With r2SCAN+U, we obtain for CrVO4-type FePO4 a magnetic moment of 0.00 μB/atom.
With r2SCAN+U, we obtain for V2Bi5O12 (C2) a density of 8.26 g/cm³.
Calculations on Cd4Hg2S3Se3 (P3m1) (+1.6% biaxial strain in the (0001) plane, other dimensions held) with DFT-r2SCAN yield an energy relative to the unstrained cell of 4.757 meV/atom and a mean in-plane stress, positive in tension of 1.877 GPa.
With r2SCAN+rVV10, we obtain for Ge0.43Se0.33Si0.24 glass (remark: a learned potential made the glass) a mean Born charge (Ge) of 0.76 e, a mean Born charge (Se) of -1.86 e and a mean Born charge (Si) of 1.19 e.
Calculations on Nb2La2N5 (C2/m) with DFT-r2SCAN yield a unscreened plasma energy of free electrons of 2.45 eV, a least unscreened plasma energy over polarisations of 1.78 eV, a lowest plasmon of 0.86 eV, an interband onset of 0.84 eV, a width of clear window above plasmon of 0.00 eV and a sunlight absorbed by an opaque piece of 70 %.
With r2SCAN+rVV10 and r2SCAN, we obtain for paraelectric SbSI an electron Frohlich coupling of 1.92, an electron polaron binding of 29 meV, an electron polaron mass of 0.57 m_e, a hole Frohlich coupling of 2.62, a hole polaron binding of 41 meV and a hole polaron mass of 1.5 m_e.
Calculations on TaGe (Immm) with DFT-r2SCAN yield a mean Bader charge (Ta) of 0.92 e and a mean Bader charge (Ge) of -0.92 e.
Calculations on Pt4HgTe3 (Pm) with DFT-r2SCAN yield a formation energy of -0.24 eV/atom.
Calculations on Cs2ZnS2 (Ibam) with r2SCAN+rVV10 yield a hole mass (along c) of 1.7 m_e, a hole mass (along a) of 2.6 m_e and a hole mass (along b) of 16 m_e.
With DFT-r2SCAN, we obtain for ordered NaSbSe0.5S1.5 (R-3m) an electron effective mass of 0.24 m_e.
Calculations on ordered Hf0.5Ti0.5Se2 (P2/m) with HSE06 + SOC yield a undoped conductivity over relaxation time (third, 300 K) of 0.0019 ×10¹⁸ per Ω m s, a undoped conductivity over relaxation time (third, 600 K) of 0.10 ×10¹⁸ per Ω m s and a undoped conductivity over relaxation time (third, 900 K) of 0.60 ×10¹⁸ per Ω m s.
Calculations on MnKHP3O10 (C2/c) with r2SCAN+U yield a largest spin moment within a sphere of 3.37 μB and a best other order less best altermagnet of -6.4 meV per magnetic atom.